Simulation summary

GGA-PBEsol run on thorianite (ThO2) finished: conventional cell volume (Z = 4) = 172.0 Å³
GGA-PBEsol run on Co1 Cu1 (Pm-3m, cubic) finished: conventional cell volume = 21.72 Å³, number of atoms in the cell = 2, volume per atom = 10.86 Å³
GGA-PBE run on Ta1 Ti3 (Fm-3m, cubic) finished: conventional cell volume (16 atoms) = 278.1 Å³, volume per atom = 17.38 Å³
r2SCAN meta-GGA run on chalcopyrite AgGaS2 (I-42d) finished: conventional cell volume = 347.4 Å³, number of atoms in the cell = 16, volume per atom = 21.71 Å³
GGA-PBEsol run on N8 Nb1 Zr6 (Fm-3m, cubic) finished: conventional cell volume (Z = 4) = 731.4 Å³
HSE06 hybrid DFT run on Ru1 Ta2 W2 (C2/m, monoclinic) finished: conventional cell volume (10 atoms) = 161.0 Å³, volume per atom = 16.10 Å³
r2SCAN meta-GGA run on IrGe2 (Pnnm) finished: conventional cell volume (6 atoms) = 102.8 Å³
HISS run on Cu6In2N (Fm-3m) finished: conventional cell volume (Z = 4) = 485.5 Å³, volume per atom = 13.49 Å³
r2SCAN meta-GGA run on Tb2 Tl3 Zn1 (P3m1, trigonal) finished: conventional cell volume (Z = 1) = 150.4 Å³, volume per atom = 25.07 Å³
MACE-MPA-0 (machine-learned potential) run on Tl2ZnSnS4 (C2/m) finished: conventional cell volume (Z = 2) = 387.6 Å³
r2SCAN meta-GGA run on Be2 H6 Mg1 (Ibam, orthorhombic) finished: conventional cell volume (36 atoms) = 345.6 Å³, volume per atom = 9.600 Å³
GGA-PBEsol run on Hg4 Mg1 (Im-3m, cubic) finished: conventional cell volume = 266.9 Å³, number of formula units Z = 2, volume per atom = 26.69 Å³
r²SCAN+SOC run on La3 Ru2 Sn3 (C2/m, monoclinic) finished: conventional cell volume = 417.3 Å³, number of formula units Z = 2
MACE-MPA-0 (machine-learned potential) run on Al2 As1 N1 (P3m1, trigonal) finished: conventional cell volume = 64.00 Å³, number of atoms in the cell = 4
GGA-PBEsol run on Cd2 Li1 Pt1 (Fm-3m, cubic) finished: conventional cell volume (16 atoms) = 266.5 Å³
vdW-DF-cx run on Cr1 Li1 S1 Se1 (R3m, rhombohedral) finished: conventional cell volume (hexagonal axes, 12 atoms) = 203.5 Å³
r2SCAN meta-GGA run on Mg1 S2 Se1 Zn2 (Imm2, orthorhombic) finished: conventional cell volume = 259.5 Å³, number of formula units Z = 2, volume per atom = 21.63 Å³
MACE-MPA-0 (machine-learned potential) run on Pt (Fm-3m, cubic) finished: conventional cell volume (4 atoms) = 62.88 Å³
r²SCAN+D3(BJ) run on SO3 (P21/c) finished: conventional cell volume = 207.5 Å³, number of formula units Z = 4
GGA-PBEsol run on N4 Sc1 Zr4 (I4/m, tetragonal) finished: conventional cell volume = 235.8 Å³, number of formula units Z = 2
PW91 run on Ag1 Al1 Cu2 (P3m1, trigonal) finished: conventional cell volume (Z = 3) = 170.4 Å³
GGA-PBEsol run on Pa2 Ru3 Si1 (R-3m, rhombohedral) finished: conventional cell volume (hexagonal axes) = 300.4 Å³, number of formula units Z = 3, volume per atom = 16.69 Å³
r2SCAN meta-GGA run on Al3 Ge2 Sb2 (R3, rhombohedral) finished: conventional cell volume (hexagonal axes) = 1126 Å³, number of atoms in the cell = 42
r²SCAN+rVV10 run on C18H26N4O12Zn (P-1, triclinic) finished: conventional cell volume (Z = 1) = 511.2 Å³
GGA-PBEsol run on Ba1 Ga4 Mg1 (P6/mmm, hexagonal) finished: conventional cell volume = 133.4 Å³, number of formula units Z = 1
GGA-PBEsol run on Hf2CuAs4 (P-4m2) finished: conventional cell volume (7 atoms) = 124.2 Å³
PBE+D3(BJ) run on Nb1 S1 Se1 (P-6m2, hexagonal) finished: conventional cell volume = 239.1 Å³, number of formula units Z = 4
GGA-PBE run on Ba1 O6 Pb1 Zr2 (Amm2, orthorhombic) finished: conventional cell volume = 299.8 Å³, number of atoms in the cell = 20
r2SCAN meta-GGA run on N5 Nb2 Sr1 Ti1 (Immm, orthorhombic) finished: conventional cell volume (36 atoms) = 471.6 Å³
r2SCAN meta-GGA run on Ag3Sn (I4/mmm) finished: conventional cell volume (8 atoms) = 151.0 Å³
rev-vdW-DF2 run on F2 O1 Zn2 (R3m, rhombohedral) finished: conventional cell volume (hexagonal axes, 15 atoms) = 193.2 Å³, volume per atom = 12.88 Å³
r²SCAN+D4 run on WTe2 (R3m) finished: conventional cell volume (hexagonal axes) = 235.2 Å³, number of formula units Z = 3, volume per atom = 26.13 Å³